Simulation summary

Compound, Space group, Method, Remark, Result
tetragonal La2CoO4, "I4/mmm, #139", DFT-r2SCAN, -, unit cell volume 203.3 Å³; number of formula units Z 2
Ru2Ge3, P-4c2, DFT-r2SCAN, -, unit cell volume (Z = 4) 305.6 Å³
tetragonal TiZn2Si, "P4/mmm, #123", PET-OMat-S (machine-learned potential), -, unit cell volume 57.58 Å³; number of atoms in the cell 4; volume per atom 14.39 Å³
rhombohedral SrEuTe2, "R-3m, #166", r²SCAN+rVV10, -, unit cell volume (hexagonal axes) 430.4 Å³; number of atoms in the cell 12
Th2PtH4, I4/mcm, DFT-r2SCAN, -, unit cell volume (28 atoms) 358.1 Å³
M-LiTa3O8, -, DFT-r2SCAN, -, unit cell volume 550.1 Å³; number of formula units Z 4
tetragonal NdRh2B2C, "I4/mmm, #139", DFT-r2SCAN, -, unit cell volume (12 atoms) 152.1 Å³
NbCoGa2, P4/mmm, DFT-r2SCAN, -, unit cell volume (4 atoms) 55.83 Å³
RbRu2GeAs, I4mm, DFT-r2SCAN, -, unit cell volume 231.7 Å³; number of atoms in the cell 10
LiAl5O2N4, P2/m, DFT-r2SCAN, -, unit cell volume 256.6 Å³; number of atoms in the cell 24
orthorhombic Hf2B3, "Cmcm, #63", PET-OMat-S (machine-learned potential), -, unit cell volume 222.7 Å³; number of atoms in the cell 20
orthorhombic YIr2B2, "Fddd, #70", DFT-PBEsol, -, unit cell volume (Z = 8) 573.8 Å³
triclinic Cs2Np3O8(SeO3)2, "P-1, #2", DFT-r2SCAN, -, unit cell volume (Z = 1) 408.0 Å³
AlTi2NbN4, R3m, DFT-r2SCAN, -, unit cell volume (hexagonal axes) 228.8 Å³; number of atoms in the cell 24
InAlTe2, R-3m, PET-OMAD-S (machine-learned potential), -, unit cell volume (hexagonal axes) 322.4 Å³; number of formula units Z 3; volume per atom 26.87 Å³
tetragonal V2CoRh, "P4/mmm, #123", DFT-r2SCAN, -, unit cell volume (Z = 1) 50.36 Å³
trigonal PdAuAgSn2, "P3m1, #156", PET-OMat-S (machine-learned potential), -, unit cell volume 106.2 Å³; number of atoms in the cell 5
monoclinic C9H6O3OsTe, "P21/c, #14", r²SCAN+rVV10, -, unit cell volume 1030 Å³; number of atoms in the cell 80
orthorhombic palladium(II) iodate, "Pbca, #61", r²SCAN+rVV10, -, unit cell volume 518.4 Å³; number of formula units Z 4; volume per atom 14.40 Å³
orthorhombic SbB7P8, "Pmm2, #25", GFN1-xTB (tight binding), -, unit cell volume (16 atoms) 267.7 Å³
monoclinic (NO2)H3F4, "Cm, #8", rev-vdW-DF2, -, unit cell volume 267.8 Å³; number of atoms in the cell 20
monoclinic Ni3HfO5, "Pc, #7", r²SCAN+U, -, unit cell volume (Z = 8) 740.9 Å³
trigonal Sr3ZrFeRuO9, "P3m1, #156", DFT-r2SCAN, doubtful, unit cell volume (15 atoms) 183.9 Å³
AlB5N6, Amm2, PET-OMat-S+D3(BJ) (machine-learned potential), -, unit cell volume 225.8 Å³; number of formula units Z 2